First-principles data

| Crystal | Space group | Functional | Result |
|---|---|---|---|
| CaRu₂Si₂ | I4/mmm | PBE | unit cell volume (Z = 2) 171.1 Å³; volume per atom 17.11 Å³ |
| LaBiH₂I₄ | C2/m | r²SCAN+D3(BJ) | unit cell volume (Z = 4) 933.6 Å³; volume per atom 29.18 Å³ |
| ReMoO₆ | P4/mmm | PBEsol | unit cell volume (Z = 1) 106.9 Å³ |
| Hf₆GeAs₂ | P6̄2m | r²SCAN | unit cell volume (Z = 1) 172.4 Å³ |
| RbYS₂ | R3̄m | PBEsol | unit cell volume (hexagonal axes) 316.6 Å³; number of formula units Z 3 |
| LiInO2 | R-3m | r²SCAN+rVV10 | unit cell volume (hexagonal axes) 129.7 Å³; number of formula units Z 3 |
| NiPdZn₂ | I4/mmm | PBEsol | unit cell volume (8 atoms) 101.3 Å³; volume per atom 12.66 Å³ |
| Lu₃O₃(BO₃) | Cmc2₁ | PBE | unit cell volume (Z = 4) 486.8 Å³; volume per atom 12.17 Å³ |
| LaSb₂O₄I | P4/mmm | r²SCAN+D3(BJ)-ATM | unit cell volume (8 atoms) 145.8 Å³; volume per atom 18.22 Å³ |
| AgHg₂GaS₄ | I4̄2m | LDA | unit cell volume (16 atoms) 360.9 Å³ |
| ZnSnSb2 | I-42d | r²SCAN | unit cell volume 505.1 Å³; number of atoms in the cell 16 |
| Bi₃Sb₂Se | Immm | SG4 | unit cell volume (12 atoms) 354.9 Å³ |
| Cs₂SrHgF₆ | Fm3̄m | r²SCAN | unit cell volume 816.4 Å³; number of formula units Z 4; volume per atom 20.41 Å³ |
| La₂MnPd₃Sb₄ | P4̄m2 | r²SCAN | unit cell volume (10 atoms) 232.1 Å³ |
| Ni₂SSe | P6̄m2 | MACE-MPA-0 (machine-learned potential) | unit cell volume 57.99 Å³; number of formula units Z 1 |
| La₂SnTe₃ | P4₂/nmc | HSEsol | unit cell volume (12 atoms) 368.4 Å³ |
| Pb2MgSSe2 | Imm2 | PBEsol | unit cell volume 298.5 Å³; number of atoms in the cell 12 |
| Mg₂AgInSe₄ | I4̄2m | PET-OMAD-S (machine-learned potential) | unit cell volume (Z = 2) 427.0 Å³ |
| FrRb₂TaTe₄ | I4̄2m | HSE06 | unit cell volume (16 atoms) 752.0 Å³ |
| FeGa₄As₄Se | Cm | r²SCAN+rVV10 | unit cell volume (20 atoms) 449.6 Å³; volume per atom 22.48 Å³ |
| La3NbO7 | Cmmm | SevenNet-0 (machine-learned potential) | unit cell volume 345.0 Å³; number of atoms in the cell 22 |
| SnSi2 | P2/m | HSE06 | unit cell volume (12 atoms) 294.4 Å³; volume per atom 24.54 Å³ |
| Be4TeS3 | Pmn21 | HSE06 | unit cell volume 257.6 Å³; number of formula units Z 2; volume per atom 16.10 Å³ |
| Mg₇Sn | P6̄m2 | MACE-MPA-0 (machine-learned potential) | unit cell volume (Z = 1) 183.6 Å³ |